First-principles data

Calculations on Fe3NiIr2 (Cmmm) with DFT (r2SCAN) yield an elastic constant (C11) of 315 GPa, an elastic constant (C12) of 147 GPa, an elastic constant (C13) of 206 GPa, an elastic constant (C22) of 311 GPa, an elastic constant (C23) of 204 GPa and an elastic constant (C33) of 319 GPa.
With r2SCAN+U+rVV10, we obtain for VNCl4 (P-1) an elastic constant (C45) of -0.9 GPa, an elastic constant (C46) of -1.1 GPa and an elastic constant (C56) of -3.1 GPa.
Calculations on Ru7IrO16 (Immm) with DFT (r2SCAN) yield an elastic constant (C11) of 519 GPa, an elastic constant (C12) of 41.8 GPa, an elastic constant (C13) of 191 GPa, an elastic constant (C22) of 509 GPa, an elastic constant (C23) of 187 GPa and an elastic constant (C33) of 553 GPa.
Calculations on tetragonal Ca8Mg (I4/mmm, #139) with DFT (r2SCAN) yield an elastic constant (C11) of 37.4 GPa, an elastic constant (C12) of 2.2 GPa, an elastic constant (C13) of 16.8 GPa, an elastic constant (C33) of 22.8 GPa, an elastic constant (C44) of 19.4 GPa and an elastic constant (C66) of 4.4 GPa.